DFT results

We ran r2SCAN with HSE06 band edges on interstitial Ga (Ga_i) in chalcopyrite copper thiogallate and found that its (1−/1+) defect level above the top of the valence band is 1.66 eV and its (1−/1+) defect level below the bottom of the conduction band is 0.49 eV.